Simulation summary

Hf2Mo3Os in P63/mmc
functional: DFT-r2SCAN
unit-cell volume: 210.2 Å³
number of formula units Z: 2
volume per atom: 17.52 Å³

RuNi2Pb in Fm-3m
functional: vdW-DF
cell volume: 244.9 Å³
number of formula units Z: 4

Ta2Cr3Fe in R-3m
functional: MACE-MPA-0 (machine-learned potential)
volume of the unit cell (hexagonal axes): 246.3 Å³
number of formula units Z: 3
volume per atom: 13.68 Å³

Ba3Bi2F in Cmcm
functional: r²SCAN+rVV10
volume of the conventional unit cell: 854.4 Å³
number of formula units Z: 4

Pb3GeSe4 in Pm-3m
functional: DFT-PBEsol
conventional cell volume (Z = 1): 214.0 Å³

Rb2BrF in R-3m
functional: r²SCAN+rVV10
conventional cell volume (hexagonal axes): 355.1 Å³
number of atoms in the cell: 12

fcc iridium
functional: DFT-PBE
volume of the unit cell: 57.84 Å³
number of atoms in the cell: 4

Na2SeO4 in Fddd
functional: DFT-r2SCAN
unit-cell volume: 771.1 Å³
number of atoms in the cell: 56